Simulation summary

magnesium gallium telluride MgGa2Te4 (#111); SOGGA; unit-cell volume (Z = 1): 216.2 Å³; volume per atom: 30.89 Å³
aluminum gallium arsenide Al3GaAs4 (#215); DFT-PBEsol; unit-cell volume: 183.9 Å³; number of formula units Z: 1
sodium titanium chloride NaTi2Cl6 (#162); rev-vdW-DF2; unit-cell volume (Z = 1): 201.7 Å³; volume per atom: 22.41 Å³
Pd5Al intermetallic (#123); DFT-HSE06; unit-cell volume (6 atoms): 87.98 Å³; volume per atom: 14.66 Å³
strontium lanthanum iron oxide SrLaFe2O6 (#123); DFT-PBEsol; unit-cell volume: 110.2 Å³; number of formula units Z: 1
CsAu (Pm-3m); PET-MAD-S 1.6 (machine-learned potential); unit-cell volume: 77.01 Å³; number of formula units Z: 1
Ru2NdAsP (#107); DFT-PBEsol; unit-cell volume: 168.3 Å³; number of atoms in the cell: 10
ErAu2 intermetallic (#139); DFT-r2SCAN; unit-cell volume (6 atoms): 121.4 Å³
YTiB4 (Immm); SevenNet-0 (machine-learned potential); unit-cell volume (12 atoms): 122.2 Å³; volume per atom: 10.19 Å³
In2Al2Sb3As (R3m); DFT-r2SCAN; unit-cell volume (hexagonal axes): 732.7 Å³; number of formula units Z: 3
In4GaAs3P2 (#160); DFT-PBEsol; unit-cell volume (hexagonal axes): 779.4 Å³; number of formula units Z: 3
praseodymium nickel germanide PrNiGe (#62); DFT-r2SCAN; unit-cell volume (12 atoms): 232.7 Å³